CsNa<sub>2</sub>Cl<sub>3</sub>·2H<sub>2</sub>O [C2/c] was studied in r2SCAN meta-GGA, where its mean on-site force constant Φ<sub>ii</sub> of Cs equals 27 N/m, its mean on-site force constant Φ<sub>ii</sub> of Na equals 43 N/m, its mean on-site force constant Φ<sub>ii</sub> of O equals 547 N/m, its mean on-site force constant Φ<sub>ii</sub> of H equals 266 N/m and its mean on-site force constant Φ<sub>ii</sub> of Cl equals 38 N/m.
Au<sub>9</sub>Ca<sub>3</sub>In<sub>2</sub> [Immm] was studied in r2SCAN meta-GGA, where its CIELAB lightness L* equals 87, its a* (CIELAB colour) equals -1, its b* (CIELAB color) equals 6 and its CIELAB chroma C* equals 6.
Within r2SCAN meta-GGA, Sc<sub>3</sub>Y<sub>2</sub> [R-3m] is found to have a wavelength at the reflectance minimum of 410 nm and a reflectivity at the dip of 43 %.
MnAl(001) on Nd<sub>2</sub>O<sub>2</sub>Se(01-11) was studied in r²SCAN+rVV10 (remark: this method failed a lab check: work of separation), where its work of separation equals 1.13 J m-2.
Within r²SCAN+U, perovskite calcium manganate [Pnma] is found to have a b-axis hole effective mass of 5.6 m_0, an effective mass of holes in the a direction of 5.8 m_0 and an effective mass of holes in the c direction of 7.6 m_0.
Within DD-RSH-CAM, the point defect Al<sub>Zn</sub> in orthorhombic As<sub>2</sub>BaZn<sub>2</sub> (multiplicity 4, Wyckoff letter c, fractional position 0.05, 0.25, 0.62) (remark: further charges may be stable) is found to have a (+1/0) level relative to the valence band maximum of 0.75 eV and a (+1/0) level's depth below the conduction band minimum of 0.00 eV.
C<sub>5</sub>H<sub>7</sub>ClN<sub>2</sub>NiO<sub>4</sub> [Pna2<sub>1</sub>] was studied in r²SCAN+rVV10, where its nickel electric field gradient (V<sub>zz</sub>) equals 6.78 ×10²¹ V/m², its quadrupole asymmetry parameter for nickel equals 0.68, its Ni quadrupolar coupling magnitude equals 26.6 MHz, its highest NQR transition frequency for Ni equals 14.3 MHz, its chlorine electric field gradient (V<sub>zz</sub>) equals 6.76 ×10²¹ V/m² and its quadrupole asymmetry parameter for chlorine equals 0.21.
BaW2TeO9 [P21] (at 600 K) was studied in r2SCAN meta-GGA, where its heat-carrier mean free path (median) equals 3.7 nm, its median group velocity of heat-carrying phonons equals 1.8 km/s and its median relaxation time of heat-carrying phonons equals 2.3 ps.